First-principles data

Q: What does PBEsol+DMFT give for Au6HfMn (space group C2/m) (uniaxial [010] strain of +2.4%)?
A: The max. long-lived d moment (PM state) is 3.882 μB and the maximum equal-time d-shell moment is 3.961 μB.

Q: What does PBEsol+DMFT give for K2LaO6Ru (space group Fm-3m)?
A: The max. long-lived d moment (PM state) is 0.507 μB, the maximum equal-time d-shell moment is 1.761 μB and the quasiparticle mass enhancement is 1.278.